r²SCAN with HSE06 band edges gives an O vacancy in A-type lanthanum(III) oxide (2d (1/3, 2/3, z) with z = 0.65, growth limit where the defect's ΔH_f is lowest) (remark: further charges may be stable) an energy of formation for net charge +2 with the electron chemical potential at the VBM of -7.43 eV, an energy of formation for net charge +1 with the electron chemical potential at the VBM of -3.71 eV and an energy of formation for net charge 0 with the electron chemical potential at the VBM of 0.76 eV.

r²SCAN with HSE06 band edges gives Co substituting for Sc in calcium scandium oxide (No. 227) (in the growth limit that most favours this defect) (remark: further charges may be stable) an energy of formation for net charge +2 with the electron chemical potential at the VBM of -1.28 eV, an energy of formation for net charge +1 with the electron chemical potential at the VBM of -0.51 eV, an energy of formation for net charge 0 with the electron chemical potential at the VBM of 1.28 eV, an energy of formation for net charge -1 with the electron chemical potential at the VBM of 4.15 eV and an energy of formation for net charge -2 with the electron chemical potential at the VBM of 8.94 eV.

r²SCAN with HSE06 band edges gives interstitial H in Na2Se3 (Pnma) (in the growth that favours it most) an energy of formation for net charge +1 with the electron chemical potential at the VBM of 0.90 eV, an energy of formation for net charge 0 with the electron chemical potential at the VBM of 1.64 eV and an energy of formation for net charge -1 with the electron chemical potential at the VBM of 2.00 eV.

r²SCAN+rVV10 with HSE06 band edges gives Li substituting for Cd in Cd2HgMgS4 (No. 121) (in the growth limit that most favours this defect) (remark: further charges may be stable) an energy of formation for net charge +1 with the electron chemical potential at the VBM of 0.84 eV and an energy of formation for net charge -1 with the electron chemical potential at the VBM of 1.54 eV.